Calculated properties

compound & symmetry & system & functional & result \\
\hline
Ni$_{12}$AlAgCu$_{2}$ intermetallic & P$\bar{1}$, triclinic & +1.5% biaxial strain parallel to (010) & PBEsol+DMFT & Sommerfeld coefficient γ 173.8 mJ/(mol K²) \\
RbGeBr3 & Pna21 & - & r2SCAN+rVV10 & lattice vibrational entropy at 50 K 63.5 J/(mol K); lattice vibrational entropy at 100 K 128.5 J/(mol K); lattice vibrational entropy at 200 K 207.5 J/(mol K); lattice vibrational entropy at 298 K 256.0 J/(mol K); lattice vibrational entropy at 600 K 342.0 J/(mol K); lattice vibrational entropy at 1000 K 405.5 J/(mol K) \\
Ag1 Cu1 Hg1 S4 Si1 & I$\bar{4}$, tetragonal & - & DFT (r2SCAN) & lattice vibrational entropy at 50 K 52.0 J/(mol K); lattice vibrational entropy at 100 K 112.0 J/(mol K); lattice vibrational entropy at 200 K 206.4 J/(mol K); lattice vibrational entropy at 298 K 274.4 J/(mol K); lattice vibrational entropy at 600 K 405.6 J/(mol K); lattice vibrational entropy at 1000 K 505.6 J/(mol K) \\
IrRh intermetallic & P$\bar{6}$m2, hexagonal & - & PBEsol+DMFT & Sommerfeld coefficient γ 7.348 mJ/(mol K²) \\
TiNbTe4 & P2/m & - & r2SCAN+rVV10 & formation energy relative to the convex hull 26 meV per atom; cohesive energy E$_{c}$ 4.28 eV atom⁻¹; DOS(E$_{F}$) 0.59 per eV per atom; γ$_{bare}$ 8.28 mJ/(mol K²); D$_{calc}$ 6.62 g cm⁻³; ΔE$_{f}$ with SOC -0.658 eV atom⁻¹ \\
BaMn$_{2}$Sn$_{2}$ intermetallic & I4/mmm, tetragonal & - & DFT (r2SCAN) & formation energy relative to the convex hull 0.0 meV per atom; cohesive energy E$_{c}$ 3.44 eV atom⁻¹; DOS(E$_{F}$) 0.14 per eV per atom; γ$_{bare}$ 1.65 mJ/(mol K²); D$_{calc}$ 6.05 g cm⁻³; ΔE$_{f}$ with SOC -0.438 eV atom⁻¹ \\
bismuth palladium oxide BiPd$_{6}$O$_{8}$ & Fm$\bar{3}$m, cubic & - & DFT (r2SCAN) & formation energy relative to the convex hull 0.0 meV per atom; cohesive energy E$_{c}$ 4.03 eV atom⁻¹; DOS(E$_{F}$) 0.33 per eV per atom; γ$_{bare}$ 11.9 mJ/(mol K²); D$_{calc}$ 7.23 g cm⁻³; ΔE$_{f}$ with SOC -0.688 eV atom⁻¹ \\
nickel cobalt selenide NiCoSe$_{2}$ & P$\bar{4}$m2, tetragonal & - & r2SCAN+rVV10 & formation energy relative to the convex hull 88 meV per atom; cohesive energy E$_{c}$ 4.08 eV atom⁻¹; DOS(E$_{F}$) 0.57 per eV per atom; γ$_{bare}$ 5.40 mJ/(mol K²); D$_{calc}$ 6.24 g cm⁻³ \\